First-principles data

According to HSE06, a neutral Sn self-interstitial (Sn_{i}) in tetragonal MgTl2SnTe4 in I-42m (calculated in a cell of 32 atoms) has a largest atomic shift in the host crystal of 1.729 Å. According to r²SCAN, a neutral Y interstitial in rock-salt YP in Fm-3m (32-atom cell) has a largest atomic shift in the host crystal of 0.429 Å. According to r²SCAN, a neutral O interstitial in Ba2MgAl2As4 in C2/m (36-atom cell) has a largest atomic shift in the host crystal of 0.605 Å. At the r²SCAN level, a neutral He interstitial in Ta4NbMo3 in Pmmm (32-atom cell) shows a largest atomic shift in the host crystal of 0.150 Å. At the r²SCAN level, a neutral O interstitial (O_{i}) in rhombohedral Ti2SbS in R3m (calculated in a cell of 52 atoms) shows a largest atomic shift in the host crystal of 0.140 Å.